Compound; Space group; Functional; Result
Ca6Pt5Au; Immm, No. 71; r²SCAN; "occupation n_5d per Pt atom 9.5; band center ε_5d − E_F of occupied Pt states -2.63 eV; occupation n_5d per Au atom 9.8; band center ε_5d − E_F of occupied Au states -4.77 eV"
Pb6Sb2O13; Imm2, No. 44; r²SCAN; "occupation n_6s per Pb atom 1.5; Pb 6s-band center vs. VBM (occupied states) -5.80 eV; occupation n_6p per Pb atom 0.9; Pb 6p-band center vs. VBM (occupied states) -3.06 eV; occupation n_5s per Sb atom 0.7; Sb 5s-band center vs. VBM (occupied states) -8.04 eV"
BaYBSe4; P21/m; r2SCAN+rVV10; "occupation n_5p per Ba atom 6.0; Ba 5p-band center vs. VBM (occupied states) -13.10 eV; occupation n_4d per Y atom 1.7; occupation n_2p per B atom 2.3; occupation n_4p per Se atom 4.7; Se 4p-band center vs. VBM (occupied states) -2.54 eV"
PuIn; P4/mmm, No. 123; r²SCAN; "occupation n_5p per In atom 1.7; band center ε_5p − E_F of occupied In states -2.02 eV"
Hf4Ir7Si6; Im-3m, No. 229; r²SCAN; "occupation n_5d per Hf atom 3.1; band center ε_5d − E_F of occupied Hf states -4.27 eV; occupation n_5d per Ir atom 8.0; band center ε_5d − E_F of occupied Ir states -4.40 eV; occupation n_3p per Si atom 2.9; band center ε_3p − E_F of occupied Si states -5.21 eV"
C8H10N6O2; P21/c; r2SCAN+rVV10; "occupation n_2p per N atom 2.9; N 2p-band center vs. VBM (occupied states) -5.78 eV"
Zr3Cu3O; Fd-3m, No. 227; r²SCAN; "occupation n_4d per Zr atom 3.0; band center ε_4d − E_F of occupied Zr states -2.24 eV; occupation n_3d per Cu atom 9.7; band center ε_3d − E_F of occupied Cu states -3.21 eV; occupation n_2p per O atom 4.8; band center ε_2p − E_F of occupied O states -7.50 eV"
CdClF; R-3m, No. 166; r2SCAN+rVV10; "occupation n_4d per Cd atom 10; Cd 4d-band center vs. VBM (occupied states) -5.93 eV; occupation n_3p per Cl atom 5.6; Cl 3p-band center vs. VBM (occupied states) -1.07 eV; occupation n_2p per F atom 5.8; F 2p-band center vs. VBM (occupied states) -2.79 eV"
Yb3SbBr3; Pm-3m, No. 221; r2SCAN+rVV10; "occupation n_5p per Sb atom 3.9; band center ε_5p − E_F of occupied Sb states -2.83 eV; occupation n_4p per Br atom 5.3; band center ε_4p − E_F of occupied Br states -5.69 eV"
La3CuAg; Cmcm, No. 63; r²SCAN; "occupation n_5d per La atom 2.3; band center ε_5d − E_F of occupied La states -1.41 eV; occupation n_4f per La atom 0.1; band center ε_4f − E_F of occupied La states -1.11 eV; occupation n_3d per Cu atom 9.7; band center ε_3d − E_F of occupied Cu states -2.87 eV"
Ba3SrPa2N6; C2/m; r²SCAN; "occupation n_2p per N atom 4.2; N 2p-band center vs. VBM (occupied states) -1.78 eV"
C14H14B2N2NiO8S4; P-1, No. 2; r2SCAN+rVV10; "occupation n_2p per B atom 1.3; B 2p-band center vs. VBM (occupied states) -6.31 eV; occupation n_2p per C atom 2.4; C 2p-band center vs. VBM (occupied states) -6.31 eV; occupation n_2p per O atom 4.7; O 2p-band center vs. VBM (occupied states) -5.39 eV"
Pu5Os3; I4/mcm, No. 140; r²SCAN; "occupation n_6d per Pu atom 2.3; band center ε_6d − E_F of occupied Pu states -2.55 eV; occupation n_5f per Pu atom 5.3; band center ε_5f − E_F of occupied Pu states -1.16 eV; occupation n_5d per Os atom 6.8; band center ε_5d − E_F of occupied Os states -2.39 eV"
Y3Ni5Si; Imma, No. 74; r²SCAN; "occupation n_4d per Y atom 2.2; band center ε_4d − E_F of occupied Y states -2.16 eV; occupation n_3d per Ni atom 8.9; band center ε_3d − E_F of occupied Ni states -1.76 eV; occupation n_3p per Si atom 3.2; band center ε_3p − E_F of occupied Si states -3.86 eV"
Ba2PdPt2; Immm; r²SCAN; "occupation n_5p per Ba atom 6.0; band center ε_5p − E_F of occupied Ba states -13.67 eV; occupation n_4d per Pd atom 9.5; band center ε_4d − E_F of occupied Pd states -2.47 eV; occupation n_5d per Pt atom 9.3; band center ε_5d − E_F of occupied Pt states -2.73 eV"
Na2In3Ge; Cm, No. 8; r²SCAN; "occupation n_4p per Ge atom 3.1; band center ε_4p − E_F of occupied Ge states -2.59 eV"